DFT results

r²SCAN predicts that Mn5FeCo4 (P4/mmm, no. 123) has a logarithmic volume derivative of the magnetic moment of 0.54 and a bulk modulus (K) of 169 GPa.
r²SCAN gives SrFe2Sn2 (Pmmn, no. 59) a logarithmic volume derivative of the magnetic moment of 0.41 and a bulk modulus (K) of 58.0 GPa.